Simulation summary

Nb2O5(100) deposited on monolayer WS2 by r2SCAN+rVV10 (remark: this method missed its lab check) → out-of-plane static permittivity of the film's bulk crystal 39.3, optical permittivity ε_opt of the film material (bulk crystal, along the film normal) 5.78